When LuYPd4Al2 (space group P-6m2, #187) is calculated with PET-OMat-S (machine-learned potential), the cell volume (Z = 1) is 149.6 Å³.

When CuAgHgI4 (space group I-4, #82) is calculated with HISS, the cell volume (14 atoms) is 508.4 Å³.

We ran PET-OMat-S (machine-learned potential) on Sr2Ca3Pt2 (space group C2/m, #12) and found that its cell volume is 442.8 Å³ and its number of formula units Z is 2.

We ran GGA-PBE on MgZn2In2O6 (space group R3m) and found that its cell volume (hexagonal axes, Z = 3) is 442.2 Å³.

We ran r2SCAN+rVV10 on ordered Mg0.8Cd0.2Te (space group P3m1, #156) and found that its cell volume is 673.0 Å³ and its number of atoms in the cell is 20.

We ran HSE on Cd2HfNbO6 (space group R3) and found that its cell volume (hexagonal axes) is 943.2 Å³ and its number of formula units Z is 6.

We ran GFN1-xTB (tight binding) on InAl3NAs3 (space group Cm, #8) and found that its cell volume is 312.2 Å³, its number of formula units Z is 2 and its volume per atom is 19.51 Å³.

We ran GGA-PBEsol on SrCuCo2F8 (space group Cmmm, #65) and found that its cell volume (Z = 2) is 317.2 Å³ and its volume per atom is 13.22 Å³.

We ran HISS on NiAg2Cu3 (space group P2/m, #10) and found that its cell volume (6 atoms) is 81.65 Å³.

When TiSiO4 (space group F-43m, #216) is calculated with GGA-PBEsol, the cell volume (Z = 4) is 491.0 Å³ and the volume per atom is 20.46 Å³.

We ran PET-OMat-S (machine-learned potential) on CoPtSi2 (space group Pm) and found that its cell volume (16 atoms) is 216.3 Å³.

When LiAlO2 (space group I41/amd) is calculated with GGA-PBEsol, the cell volume is 125.4 Å³, the number of formula units Z is 4 and the volume per atom is 7.835 Å³.

When Mn3Pb (space group P6_3/mmc, #194) is calculated with r²SCAN, the cell volume (8 atoms) is 145.5 Å³.

When YCoAl2 (space group Cmcm, #63) is calculated with PET-OMat-S (machine-learned potential), the cell volume (Z = 4) is 283.6 Å³.

We ran r²SCAN on Ba2Pd5Sn3 (space group Ibam) and found that its cell volume is 940.4 Å³ and its number of formula units Z is 4.

We ran HSE06+D3(BJ) on Nb2Te (space group P4/nmm, #129) and found that its cell volume (Z = 2) is 117.6 Å³.

When Zn2SnSiO6 (space group R3, #146) is calculated with rigid-ion Morse (force field), the cell volume (hexagonal axes, 30 atoms) is 303.8 Å³.

When In6Sb3Te2Se (space group C2/m, #12) is calculated with r2SCAN+SOC, the cell volume is 676.9 Å³, the number of formula units Z is 2 and the volume per atom is 28.20 Å³.

We ran r2SCAN+rVV10 on Sr2ZnTe3 (space group Pnma, #62) and found that its cell volume is 777.8 Å³ and its number of formula units Z is 4.

When Zr6CuIn2 (space group P-62m, #189) is calculated with r²SCAN, the cell volume is 196.8 Å³, the number of atoms in the cell is 9 and the volume per atom is 21.87 Å³.

When SnGe4Se5 (space group C2/m, #12) is calculated with GGA-PBEsol, the cell volume is 448.0 Å³, the number of formula units Z is 2 and the volume per atom is 22.40 Å³.

When GaFeTa2O8 (space group Cm, #8) is calculated with GGA-PBEsol, the cell volume (24 atoms) is 303.6 Å³ and the volume per atom is 12.65 Å³.

We ran r2SCAN+U+rVV10 on Cu2RhBr6 (space group C2/m, #12) and found that its cell volume is 429.3 Å³ and its number of formula units Z is 2.

We ran GGA-PBEsol on Na2ThF6 (space group P321, #150) and found that its cell volume is 118.4 Å³ and its number of formula units Z is 1.

We ran r²SCAN on KY2Pt6 (space group P-3m1, #164) and found that its cell volume (18 atoms) is 343.3 Å³.

We ran r²SCAN on ZrTi3Ta4Si4 (space group Amm2, #38) and found that its cell volume is 407.3 Å³, its number of formula units Z is 2 and its volume per atom is 16.97 Å³.

When Pb6S3SeTe2 (space group C2/m) is calculated with PET-OMat-S (machine-learned potential), the cell volume is 724.3 Å³ and the number of formula units Z is 2.

When Na2Tl2Se3 (space group C2/m) is calculated with r2SCAN+rVV10, the cell volume (14 atoms) is 426.2 Å³ and the volume per atom is 30.44 Å³.

We ran SevenNet-0 (machine-learned potential) on Co2NiGe6 (space group P-3m1, #164) and found that its cell volume is 138.6 Å³, its number of atoms in the cell is 9 and its volume per atom is 15.40 Å³.

We ran DFT-LDA on Pt3Se4Te2 (space group P3m1, #156) and found that its cell volume is 185.6 Å³ and its number of atoms in the cell is 9.

When ScWF6 (space group P4/m, #83) is calculated with r²SCAN, the cell volume (8 atoms) is 131.3 Å³.

When MnFeNi2 (space group Cmmm, #65) is calculated with MEAM (force field), the cell volume is 92.72 Å³ and the number of formula units Z is 2.